Simulation summary

At the GFN1-xTB (tight binding) level, GaAl3P3As [Pmm2] shows a unit cell volume of 173.3 Å³ and a number of formula units Z of 1. According to r2SCAN0, Bi7O5F11 [C2, #5] (remark: it relaxed far from the starting structure) has a unit cell volume (Z = 2) of 676.7 Å³ and a volume per atom of 14.71 Å³. According to r²SCAN, La2RhSn6 [Amm2, #38] has a unit cell volume (Z = 2) of 493.4 Å³. At the r²SCAN level, Y2Ni3CuAl4 [P-4m2, #115] shows a unit cell volume (10 atoms) of 164.6 Å³. At the PBEsol level, Tl2SnPbS3 [Cm] shows a unit cell volume (14 atoms) of 369.7 Å³. At the LDA level, ZnPb4SSe4 [I4mm, #107] shows a unit cell volume (Z = 2) of 501.7 Å³. At the PET-MAD-S 1.6 (machine-learned potential) level, wurtzite BN shows a unit cell volume of 23.56 Å³ and a number of formula units Z of 2. At the BEEF-vdW level, TaMoN [P4/nmm, #129] shows a unit cell volume of 75.35 Å³ and a number of atoms in the cell of 6. According to r2SCAN+rVV10, C14H12F2MnO6 [P21/c, #14] has a unit cell volume of 669.9 Å³ and a number of atoms in the cell of 70. At the r²SCAN level, Ti2Te3 [R-3, #148] shows a unit cell volume (hexagonal axes) of 760.5 Å³ and a number of atoms in the cell of 30. At the r²SCAN level, Sc7BiO4S8 [I4mm] shows a unit cell volume (40 atoms) of 714.6 Å³. According to r2SCANh, Cu15Zn8InSi8Te16S16 [P1, #1] has a unit cell volume (Z = 1) of 1427 Å³.